CaO2 (space group Fm-3m)
functional: MACE-MPA-0 (machine-learned potential)
conventional cell volume (Z = 4): 169.2 Å³
volume per atom: 14.10 Å³

In2AlSb3 (space group #119)
functional: PET-OMat-S (machine-learned potential)
unit cell volume: 411.4 Å³
number of formula units Z: 2

InAlN2 (space group #156)
functional: PET-MAD-S 1.6 (machine-learned potential)
unit-cell volume (4 atoms): 51.48 Å³
volume per atom: 12.87 Å³

FeGeSi (space group #129)
functional: DFT (r2SCAN)
unit cell volume (Z = 2): 80.70 Å³

In2NP (space group #156)
functional: DFT-PBE
cell volume V (Z = 1): 84.07 Å³

GaB3N3P (space group #8)
functional: PBE+D3(BJ)
unit cell volume: 182.6 Å³
number of formula units Z: 2

B2NP (space group #8)
functional: DFT-PBE
unit cell volume (8 atoms): 78.33 Å³

Al5N2P2Sb (space group I-4m2)
functional: PET-OMat-S (machine-learned potential)
cell volume: 345.6 Å³
number of atoms in the cell: 20

Ni4PtAl5 (space group #123)
functional: r²SCAN-L
unit cell volume (10 atoms): 123.6 Å³

InGaTe3 (space group Cc)
functional: MACE-MPA-0 (machine-learned potential)
unit cell volume (20 atoms): 689.2 Å³
volume per atom: 34.46 Å³

c-indium sesquioxide
functional: DFT (r2SCAN)
cell volume (80 atoms): 1048 Å³

Ta3MoO6 (space group #146)
functional: DFT-PBEsol
cell volume (hexagonal axes, 30 atoms): 334.2 Å³
volume per atom: 11.14 Å³

BaZnB2O5 (space group #5)
functional: DFT-PBE
cell volume: 247.0 Å³
number of formula units Z: 2

Fe2Ni3Pd3 (space group R-3m)
functional: DFT (r2SCAN)
unit cell volume (hexagonal axes): 307.0 Å³
number of formula units Z: 3

Sc4SiTe3 (space group #221)
functional: r²SCAN+rVV10
volume of the unit cell: 191.4 Å³
number of formula units Z: 1

triclinic MoO3·H2O
functional: DFT (r2SCAN)
volume of the unit cell: 158.9 Å³
number of formula units Z: 2
volume per atom: 11.35 Å³

M'-yttrium orthotantalate
functional: B3LYP
cell volume: 152.4 Å³
number of formula units Z: 2
volume per atom: 12.70 Å³

ZnS (zinc(II) sulfide) (space group #156)
functional: DFT-PBE
conventional cell volume (32 atoms): 646.3 Å³

V2OsSi (space group #131)
functional: DFT (r2SCAN)
unit-cell volume: 103.5 Å³
number of formula units Z: 2

In2GaAs3 (space group P3m1)
functional: DFT-PBE
unit cell volume (Z = 1): 167.3 Å³

Ta2NbSi2 (space group #127)
functional: DFT (r2SCAN)
conventional cell volume: 157.2 Å³
number of formula units Z: 2

ZnPdPtSi2 (space group #5)
functional: r²SCAN-L
unit cell volume: 162.7 Å³
number of atoms in the cell: 10

MgZn3Se4 (space group #6)
functional: MACE-MPA-0 (machine-learned potential)
conventional cell volume (8 atoms): 197.1 Å³

OsRuP4 (space group P21/c)
functional: DFT-PBE
volume of the conventional unit cell (12 atoms): 179.9 Å³
volume per atom: 15.00 Å³